O6Si2Zr (space group C2/c); DFT (r2SCAN); volumetric mass density: 3.50 g cm⁻³; energy above the lowest-energy combination of other phases: 58 meV/atom; cohesive energy: 6.77 eV per atom
Ba2LaYS4 (space group P2/m); r2SCAN+rVV10; number of electrons in occupied 3p states per S atom: 5.0; barycentre of the filled part of the S 3p band referenced to the Fermi energy: -4.41 eV
Ba2AuIn3Sn4 (space group P-4m2); DFT (r2SCAN); reflectivity at 450 nm: 57 %; reflectivity at 550 nm: 57 %; reflectivity at 633 nm: 59 %; reflectivity at 650 nm: 60 %
CrAs (space group P63/mmc); DFT (r2SCAN); interband contribution to ε2 at 0.5 eV: 22; interband contribution to ε2 at 0.75 eV: 34; interband contribution to ε2 at 1 eV: 19; interband contribution to ε2 at 1.25 eV: 14; interband contribution to ε2 at 1.5 eV: 11; interband contribution to ε2 at 2 eV: 12
Ca2F3PSn (space group P-3m1); DFT (r2SCAN); ΔHf: -2.93 eV per atom
BaCl3Rb (space group R3c); r2SCAN+rVV10; mean net atomic charge of Rb from Bader analysis: 0.87 e; mean net atomic charge of Ba from Bader analysis: 1.61 e; mean net atomic charge of Cl from Bader analysis: -0.83 e
Br6Li2RbSb (space group R-3), (0001) plane strained biaxially by -0.8%; DFT (r2SCAN); E_strain: 0.482 meV/atom; average in-plane normal stress (+ tensile, − compressive): -0.284 GPa
Al2WZn (space group I-4m2), (001) plane strained biaxially by +2%; SOGGA; atomic volume: 14.8 Å³/atom
C11H11NO3 (space group P-1); hybrid DFT (HSE06); theoretical minimum direct band gap: 3.31 eV; theoretical band gap in the presence of spin-orbit coupling: 3.29 eV
CFSr (space group C2/m), V_F, at the defect's most favorable μ limit; r2SCAN with HSE06 band edges; formation energy (charge +1, Fermi level at VBM): -3.35 eV; formation energy (charge 0, Fermi level at VBM): 0.57 eV; formation energy (charge -1, Fermi level at VBM): 6.13 eV
CaNRu (space group P42/mmc); hybrid DFT (HSE06); frequency of the lowest Γ-point optical mode (negative values denote imaginary frequencies): 110.4 cm⁻¹
YbZr2F11 (space group Ibam); DFT (r2SCAN); energy above the ground-state hull: 13 meV/atom; cohesive energy: 5.71 eV per atom; volumetric mass density: 4.68 g cm⁻³; formation energy E_f calculated with spin–orbit coupling (SOC): -4.066 eV per atom